r2SCAN+rVV10 predicts that CdTe3Zn2 (Cc) has a ΔE_hull of 5 meV per atom, a cohesive energy of 2.56 eV/atom, a volumetric mass density of 5.75 g/cm³ and an E_form (SOC) of -0.514 eV/atom. r2SCAN+rVV10 gives La2S6Tl3Tm (C2/m) (remark: 4f levels left out) a ΔE_hull of 19 meV per atom, a volumetric mass density of 6.30 g/cm³ and an E_form (SOC) of -1.695 eV/atom. r2SCAN+rVV10 predicts that C16H20CoN14 (P-1) has a ΔE_hull of 207 meV per atom, a cohesive energy of 4.75 eV/atom and a volumetric mass density of 1.73 g/cm³. r²SCAN predicts that EuO6Ta2 (Pnma) has a ΔE_hull of 0.0 meV per atom, a cohesive energy of 7.19 eV/atom, a volumetric mass density of 8.67 g/cm³ and an E_form (SOC) of -3.282 eV/atom.